Computed values

V3Co2Ru6Zn [P-3m1] by r²SCAN (remark: the magnetic order is undecided) → magnetic moment 0.00 μB/atom
cadmium zinc selenide (CdZn$_{3}$Se$_{4}$) [P-43m] by HSEsol → magnetic moment 0.00 μB/atom
MoKCsOF$_{5}$ [Imm2], under biaxial strain of -2% in the (010) plane by PBEsol → magnetic moment 0.11 μB/atom
Cs2MgU3O12 [R-3m] by r²SCAN → magnetic moment 0.07 μB/atom
MnRh$_{2}$Ir$_{2}$Ga$_{3}$ intermetallic [F-43m] by r²SCAN → magnetic moment 0.58 μB/atom
Fe$_{3}$SnAl$_{2}$ intermetallic [P4/mmm] by vdW-DF-cx (remark: doubtful: the cell isn't fully relaxed) → magnetic moment 0.19 μB/atom
lithium barium antimonide (LiBaSb) [P6$_{3}$/mmc] by r²SCAN → magnetic moment 0.00 μB/atom
MgNi3 [P63/mmc] by HSE06 → magnetic moment 0.41 μB/atom
PbNa$_{2}$P$_{2}$O$_{7}$ [P-1] by HSE06+D3 → magnetic moment 0.00 μB/atom
USiS [P4/nmm] by TM → magnetic moment 0.59 μB/atom
Fe12Cu2Al37 [Cm] by r²SCAN → magnetic moment 0.00 μB/atom
Fe$_{2}$Ni$_{2}$Ga intermetallic [R-3m] by LDA → magnetic moment 1.23 μB/atom